DFT results

According to DFT-r2SCAN, Co4RhHf (F-43m) has a density of 11.22 g/cm³, a mean distance to the nearest neighbour of 2.517 Å, a lattice constant a of 6.739 Å and a mean distance from the Hf site to its 16 nearest neighbours of 2.824 Å.
According to DFT-r2SCAN, Pt8Ni2Ta (C2/m) has a density of 19 g/cm³.
According to r2SCAN+rVV10, a-As42S58 (remark: a learned potential made the glass) has a density of 3.158 g/cm³, a Young's modulus of 14.9 GPa, a mean coordination of 2.41, a mean bond length of 2.293 Å and a formation energy of -0.0661 eV/atom.
At the r2SCAN+rVV10 level, NbCu2AgSe4 (P-42m) shows a density of 5.55 g/cm³, an energy above competing phases of -2 meV/atom and a cohesive energy of 4.17 eV/atom.
According to DFT-r2SCAN, Ir19Sc5P12 (P-62m) has a density of 13.31 g/cm³, an energy above competing phases of 40 meV/atom, a cohesive energy of 6.27 eV/atom and a states at Fermi level of 0.38 per eV per atom.
At the DFT-r2SCAN level, Ir7Fe4Mo (R3m) shows a density of 16.78 g/cm³, a cohesive energy of 6.27 eV/atom and a states at Fermi level of 1.06 per eV per atom.
According to DFT-r2SCAN, La4CAs (C2/c) has a density of 6.08 g/cm³.
At the DFT-r2SCAN level, La2YAgS5 (Cmc21) shows a density of 5.08 g/cm³.
At the DFT-r2SCAN level, Cd2Zr3O (P4132) shows a density of 7.97 g/cm³, an energy above competing phases of 32 meV/atom, a cohesive energy of 4.71 eV/atom and a states at Fermi level of 0.66 per eV per atom.
At the r2SCAN+rVV10 level, H3O4SF (Pnma) shows a density of 2.23 g/cm³.
According to DFT-r2SCAN, TiMoGa2Ge2 (F222) has a density of 7.68 g/cm³, an energy above competing phases of 51 meV/atom, a cohesive energy of 4.24 eV/atom and a states at Fermi level of 0.38 per eV per atom.
At the DFT-r2SCAN level, MgSrPF (P4/nmm) shows a density of 3.39 g/cm³, an energy above competing phases of 22 meV/atom and a cohesive energy of 4.23 eV/atom.